Computed values

rock-salt LaSe (space group Fm-3m) / DFT-r2SCAN / volume of the conventional unit cell 227.7 Å³ / number of formula units Z 4 / volume per atom 28.46 Å³
hexagonal BaThN2 (space group P63/mmc) / DFT-r2SCAN / unit cell volume 157.2 Å³ / number of formula units Z 2
Pd3PtNi4Ge2Si2 (space group I4mm) / DFT-r2SCAN / volume of the unit cell 313.2 Å³ / number of atoms in the cell 24
monoclinic Mn5Fe7Co2Ge2 (space group Pm) / DFT-PBEsol / cell volume V 181.5 Å³ / number of formula units Z 1
wurtzite SiGe (space group P63mc) / DFT-r2SCAN / unit-cell volume 85.20 Å³ / number of atoms in the cell 4 / volume per atom 21.30 Å³
trigonal Y3SbBi2 (space group P-3m1) / DFT-PBEsol / volume of the unit cell 178.5 Å³ / number of formula units Z 1
avogadrite (KBF4) / DFT-HSE06 / volume of the conventional unit cell 343.4 Å³ / number of formula units Z 4 / volume per atom 14.31 Å³
trigonal Zr2N (space group P-3m1) / DFT-r2SCAN / conventional cell volume 49.08 Å³ / number of formula units Z 1
21H-SiC / DFT-r2SCAN / cell volume (42 atoms) 434.0 Å³
Ta3NbC2 (space group P2/m) / DFT-r2SCAN / unit cell volume 166.8 Å³ / number of formula units Z 2
tetragonal YZrS2 (space group P4/mmm) / DFT-r2SCAN / unit cell volume 77.72 Å³ / number of atoms in the cell 4
rhombohedral SrTiO3 (space group R3m) / DFT-PBEsol / volume of the conventional unit cell (hexagonal axes) 177.7 Å³ / number of atoms in the cell 15
hexagonal Ta2Fe3Al (space group P63/mmc) / DFT-r2SCAN / volume of the unit cell (Z = 2) 163.9 Å³
tetragonal KIrO4 (space group I41/amd) / DFT-HSE06 / unit-cell volume (Z = 4) 461.8 Å³ / volume per atom 19.24 Å³
CaCu3O4 (space group Pm-3n) / DFT-r2SCAN / unit cell volume (Z = 2) 170.4 Å³
MnHfTi3N4 (space group P4/nmm) / DFT-r2SCAN / volume of the unit cell 188.8 Å³ / number of formula units Z 2 / volume per atom 10.49 Å³
GaAl2Sb3 (space group P3m1) / PET-MAD-S 1.6 (machine-learned potential) / unit cell volume 175.9 Å³ / number of formula units Z 1
hexagonal PrPt5 (space group P6/mmm) / r2SCAN-L / volume of the conventional unit cell (6 atoms) 113.0 Å³
orthorhombic Dy2Se3 (space group Pnma) / HSE06+D3 / cell volume V 461.0 Å³ / number of formula units Z 4
Y3RuGa3Ge2 (space group P-62m) / DFT-PBEsol / cell volume V (Z = 1) 172.3 Å³
orthorhombic ZrNbTe2I2 (space group Imm2) / r2SCAN+rVV10 / unit cell volume (24 atoms) 742.8 Å³
orthorhombic NbRuIrCo (space group Pmmm) / HISS / volume of the unit cell 53.64 Å³ / number of formula units Z 1
monoclinic As2TeSe2 (space group C2/m) / r2SCAN+rVV10 / unit cell volume (20 atoms) 522.6 Å³
tetragonal Sn2Sb (space group I41/amd) / r2SCAN+rVV10 / unit-cell volume 332.2 Å³ / number of formula units Z 4 / volume per atom 27.68 Å³
orthorhombic Y2BiN (space group Cmcm) / DFT-r2SCAN / volume of the conventional unit cell (16 atoms) 388.2 Å³
tetragonal Sc3Ir2In (space group P4/mmm) / DFT-r2SCAN / unit cell volume 112.1 Å³ / number of atoms in the cell 6
monoclinic Sr2Pb3O8 (space group C2/m) / AM05 / volume of the conventional unit cell 434.7 Å³ / number of formula units Z 2
trigonal Zn3SSeTe (space group P3m1) / DFT-PBE / conventional cell volume 291.1 Å³ / number of atoms in the cell 12
TlPdF3 (space group Pm-3m) / DFT (LDA) / unit cell volume 72.98 Å³ / number of atoms in the cell 5
monoclinic Hg3Zn2SeTe4 (space group Cm) / DFT-PBE / unit cell volume (20 atoms) 648.9 Å³ / volume per atom 32.45 Å³
monoclinic GeSi3O8 (space group C2) / rigid-ion Morse (force field) / unit cell volume (24 atoms) 347.8 Å³ / volume per atom 14.49 Å³
monoclinic Ge3Sn2SeTe4 (space group Cm) / DFT-PBEsol (remark: doubtful: it relaxed to a cell whose proportions differ from the given one's by over 8%) / volume of the conventional unit cell 544.4 Å³ / number of atoms in the cell 20